Within r2SCAN+U, triclinic Zn2Cr3O8 (P-1) is found to have an average QTAIM atomic volume of Zn of 10.5 Å³, an average QTAIM atomic volume of Cr of 6.8 Å³ and an average QTAIM atomic volume of O of 12.0 Å³.
SrAg(SeO3)2 (C2/c) was studied in r2SCAN meta-GGA, where its average QTAIM atomic volume of Ag equals 18.2 Å³, its average QTAIM atomic volume of Sr equals 17.4 Å³, its average QTAIM atomic volume of Se equals 15.6 Å³ and its average QTAIM atomic volume of O equals 16.2 Å³.
Within r2SCAN meta-GGA, orthorhombic Zr4PdAg (Cmmm) is found to have an average QTAIM atomic volume of Zr of 18.5 Å³, an average QTAIM atomic volume of Pd of 24.2 Å³ and an average QTAIM atomic volume of Ag of 22.9 Å³.
Within r2SCAN meta-GGA, cubic ScTiCoRu (F-43m) is found to have an average QTAIM atomic volume of Sc of 9.6 Å³, an average QTAIM atomic volume of Ti of 10.2 Å³, an average QTAIM atomic volume of Co of 16.8 Å³ and an average QTAIM atomic volume of Ru of 22.6 Å³.
triclinic C20H20AsF6O4S12 (P-1) was studied in r2SCAN+rVV10, where its average QTAIM atomic volume of C equals 8.7 Å³, its average QTAIM atomic volume of H equals 5.9 Å³, its average QTAIM atomic volume of As equals 5.0 Å³, its average QTAIM atomic volume of O equals 12.8 Å³, its average QTAIM atomic volume of S equals 23.3 Å³ and its average QTAIM atomic volume of F equals 16.0 Å³.
Within r2SCAN+rVV10, orthorhombic CaYAgTeSe2 (Cmcm) is found to have an average QTAIM atomic volume of Ag of 20.6 Å³, an average QTAIM atomic volume of Ca of 14.9 Å³, an average QTAIM atomic volume of Y of 15.6 Å³, an average QTAIM atomic volume of Te of 38.5 Å³ and an average QTAIM atomic volume of Se of 34.5 Å³.
KLiSr2Cl6 (R3) was studied in r2SCAN+rVV10, where its average QTAIM atomic volume of K equals 20.4 Å³, its average QTAIM atomic volume of Li equals 4.0 Å³, its average QTAIM atomic volume of Sr equals 19.2 Å³ and its average QTAIM atomic volume of Cl equals 36.7 Å³.
orthorhombic Sr2Pd5Si4 (Cmce) was studied in r2SCAN meta-GGA, where its average QTAIM atomic volume of Sr equals 18.9 Å³, its average QTAIM atomic volume of Pd equals 20.9 Å³ and its average QTAIM atomic volume of Si equals 16.4 Å³.
Within r2SCAN meta-GGA, tetragonal Zr4FeGa (P4/mcc) is found to have an average QTAIM atomic volume of Zr of 19.1 Å³, an average QTAIM atomic volume of Fe of 20.2 Å³ and an average QTAIM atomic volume of Ga of 22.1 Å³.
monoclinic PtRhS4 (C2/m) was studied in r2SCAN+rVV10, where its average QTAIM atomic volume of Pt equals 15.8 Å³, its average QTAIM atomic volume of Rh equals 13.9 Å³ and its average QTAIM atomic volume of S equals 18.4 Å³.
Within r2SCAN meta-GGA, Ca5Ge2As (I4/mcm) is found to have an average QTAIM atomic volume of Ca of 16.2 Å³, an average QTAIM atomic volume of Ge of 38.2 Å³ and an average QTAIM atomic volume of As of 48.2 Å³.
Within r2SCAN meta-GGA, kesterite Ag2ZnGeS4 (I-4) is found to have an average QTAIM atomic volume of Ag of 21.8 Å³, an average QTAIM atomic volume of Zn of 13.2 Å³, an average QTAIM atomic volume of Ge of 13.0 Å³ and an average QTAIM atomic volume of S of 25.5 Å³.
Within r2SCAN+U, CsMoO(P2O7) (P21/c) is found to have an average QTAIM atomic volume of Cs of 37.3 Å³, an average QTAIM atomic volume of Mo of 9.8 Å³, an average QTAIM atomic volume of P of 2.8 Å³ and an average QTAIM atomic volume of O of 16.4 Å³.
monoclinic Li3FeH7 (Cm) was studied in r2SCAN meta-GGA, where its average QTAIM atomic volume of Li equals 3.5 Å³, its average QTAIM atomic volume of Fe equals 10.7 Å³ and its average QTAIM atomic volume of H equals 7.7 Å³.
hexagonal Mg3Ni2IrIn3 (P-62m) was studied in r2SCAN meta-GGA, where its average QTAIM atomic volume of Mg equals 5.7 Å³, its average QTAIM atomic volume of Ni equals 19.0 Å³, its average QTAIM atomic volume of Ir equals 29.9 Å³ and its average QTAIM atomic volume of In equals 22.7 Å³.
orthorhombic SrLa4Sb5 (Immm) was studied in r2SCAN+rVV10, where its average QTAIM atomic volume of Sr equals 20.6 Å³, its average QTAIM atomic volume of La equals 24.7 Å³ and its average QTAIM atomic volume of Sb equals 46.7 Å³.
Within r2SCAN meta-GGA, tetragonal YbCrMnP2 (I-4m2) is found to have an average QTAIM atomic volume of Yb of 15.8 Å³, an average QTAIM atomic volume of Cr of 11.7 Å³, an average QTAIM atomic volume of Mn of 11.9 Å³ and an average QTAIM atomic volume of P of 21.8 Å³.
Within r2SCAN meta-GGA, rhombohedral MgB (R-3m) is found to have an average QTAIM atomic volume of Mg of 11.6 Å³ and an average QTAIM atomic volume of B of 13.7 Å³.
tetragonal SrPd2SbAs (I4/mmm) was studied in r2SCAN meta-GGA, where its average QTAIM atomic volume of Sr equals 19.0 Å³, its average QTAIM atomic volume of Pd equals 21.5 Å³, its average QTAIM atomic volume of Sb equals 26.5 Å³ and its average QTAIM atomic volume of As equals 20.9 Å³.
Within r2SCAN meta-GGA, rhombohedral Li3CeS3 (R-3) is found to have an average QTAIM atomic volume of Li of 3.7 Å³, an average QTAIM atomic volume of Ce of 20.3 Å³ and an average QTAIM atomic volume of S of 37.7 Å³.
orthorhombic TaW2Si6 (C222) was studied in r2SCAN meta-GGA, where its average QTAIM atomic volume of Ta equals 13.2 Å³, its average QTAIM atomic volume of W equals 15.2 Å³ and its average QTAIM atomic volume of Si equals 13.2 Å³.
trigonal Zr3GaCN (P-3m1) was studied in r2SCAN meta-GGA, where its average QTAIM atomic volume of Zr equals 13.2 Å³, its average QTAIM atomic volume of Ga equals 24.5 Å³, its average QTAIM atomic volume of C equals 14.3 Å³ and its average QTAIM atomic volume of N equals 12.8 Å³.
Within r2SCAN meta-GGA, La6IrPt3 (P21/c) is found to have an average QTAIM atomic volume of La of 26.1 Å³, an average QTAIM atomic volume of Ir of 34.1 Å³ and an average QTAIM atomic volume of Pt of 36.8 Å³.
Within r2SCAN meta-GGA, tetragonal Gd3Al2 (P42/mnm) is found to have an average QTAIM atomic volume of Gd of 24.6 Å³ and an average QTAIM atomic volume of Al of 29.5 Å³.
Zr2CS (R3m) was studied in r2SCAN meta-GGA, where its average QTAIM atomic volume of Zr equals 13.0 Å³, its average QTAIM atomic volume of C equals 14.8 Å³ and its average QTAIM atomic volume of S equals 21.1 Å³.
LiPr2(CN2)2F3 (C2/c) was studied in r2SCAN meta-GGA, where its average QTAIM atomic volume of Li equals 3.5 Å³, its average QTAIM atomic volume of Pr equals 16.3 Å³, its average QTAIM atomic volume of C equals 5.9 Å³, its average QTAIM atomic volume of N equals 15.6 Å³ and its average QTAIM atomic volume of F equals 12.6 Å³.
monoclinic RbNa2InBr4 (P2/m) was studied in r2SCAN+rVV10, where its average QTAIM atomic volume of Rb equals 27.6 Å³, its average QTAIM atomic volume of Na equals 9.9 Å³, its average QTAIM atomic volume of In equals 32.1 Å³ and its average QTAIM atomic volume of Br equals 42.5 Å³.
Within r2SCAN meta-GGA, Sc3PtN (Pnma) is found to have an average QTAIM atomic volume of Sc of 10.8 Å³, an average QTAIM atomic volume of Pt of 35.6 Å³ and an average QTAIM atomic volume of N of 14.2 Å³.
CsW2O6 (I41/amd) was studied in r2SCAN+U, where its average QTAIM atomic volume of Cs equals 36.1 Å³, its average QTAIM atomic volume of W equals 9.0 Å³ and its average QTAIM atomic volume of O equals 14.0 Å³.
orthorhombic Ca3Au2Zn9 (Immm) was studied in r2SCAN meta-GGA, where its average QTAIM atomic volume of Ca equals 13.8 Å³, its average QTAIM atomic volume of Au equals 25.5 Å³ and its average QTAIM atomic volume of Zn equals 18.3 Å³.
monoclinic Ni2PdSe6 (C2/m) was studied in r2SCAN+rVV10, where its average QTAIM atomic volume of Ni equals 10.6 Å³, its average QTAIM atomic volume of Pd equals 15.6 Å³ and its average QTAIM atomic volume of Se equals 21.9 Å³.
Within r2SCAN meta-GGA, rhombohedral LaY2Pt9 (R-3m) is found to have an average QTAIM atomic volume of La of 20.1 Å³, an average QTAIM atomic volume of Y of 14.5 Å³ and an average QTAIM atomic volume of Pt of 19.4 Å³.